Calculated properties

| Formula | Space group | Theory | Remark | HSE06-calculated average altermagnetic (AM) splitting of opposite-spin bands [eV] |
|---|---|---|---|---|
| Fe2(PO4)Cl | Fddd | a study of an altermagnet's splitting in HSE06 (with r2SCAN+U's k-mesh correction) | - | 0.230 |
| TiVO(PO4) | C2/c | a study of an altermagnet's splitting in HSE06 (with r2SCAN's k-mesh correction) | from a coarse k-mesh | 0.052 |